Computed values

AM05 predicts that In5P4As (space group Cm) has a conventional cell volume of 530.1 Å³, a number of formula units Z of 2 and a volume per atom of 26.51 Å³.

MACE-MPA-0 (machine-learned potential) gives rhombohedral Cd2 In2 O5 (space group R3m) a conventional cell volume (hexagonal axes, Z = 3) of 414.2 Å³.

r2SCAN gives monoclinic Bi1 O5 Sr3 (space group Cc) a conventional cell volume (Z = 8) of 1232 Å³.

PET-OMat-S (machine-learned potential) predicts that rhombohedral Co2 Fe3 O5 (space group R-3m) (remark: doubtful: it relaxed to a cell whose proportions differ from the given one's by over 8%) has a conventional cell volume (hexagonal axes) of 309.4 Å³, a number of formula units Z of 3 and a volume per atom of 10.31 Å³.

PBEsol predicts that trigonal C8 Pb1 Si7 (space group P3m1) has a conventional cell volume of 179.1 Å³ and a number of atoms in the cell of 16.

PET-OMat-S+D3(BJ) (machine-learned potential) gives trigonal Ga4 S1 Se3 (space group P3m1) a conventional cell volume of 380.0 Å³, a number of formula units Z of 2 and a volume per atom of 23.75 Å³.

r2SCAN+D4 predicts that monoclinic B1 C2 Li1 O6 (space group C2) has a conventional cell volume of 179.8 Å³, a number of atoms in the cell of 20 and a volume per atom of 8.990 Å³.

r2SCAN predicts that orthorhombic Ge1 Nb2 O10 Sr3 (space group Cmcm) has a conventional cell volume (64 atoms) of 828.2 Å³.

LDA gives triclinic Ag2 Al1 Ga1 Te6 Zn2 (space group P1) a conventional cell volume of 344.9 Å³, a number of formula units Z of 1 and a volume per atom of 28.74 Å³.

PBE predicts that Zr2Ir2Si (space group C2/c) has a conventional cell volume of 348.0 Å³ and a number of formula units Z of 4.

r2SCAN predicts that orthorhombic C1 Mn7 (space group Pmm2) has a conventional cell volume of 854.4 Å³ and a number of atoms in the cell of 64.

HSE06 gives Zr4NiCu (space group I422) a conventional cell volume of 224.2 Å³ and a number of formula units Z of 2.

r2SCAN gives Cr5MoGe2 (space group P-4m2) a conventional cell volume of 98.69 Å³ and a number of formula units Z of 1.

r2SCAN+SOC predicts that orthorhombic Pd3 Ta1 (space group Pmmn) has a conventional cell volume (8 atoms) of 121.7 Å³.

r2SCAN+U gives tetragonal Be1 Cu2 O3 (space group P-4m2) a conventional cell volume of 54.66 Å³ and a number of atoms in the cell of 6.

rVV10 predicts that hexagonal Al3 Ce1 Ni2 (space group P6/mmm) has a conventional cell volume of 98.82 Å³ and a number of formula units Z of 1.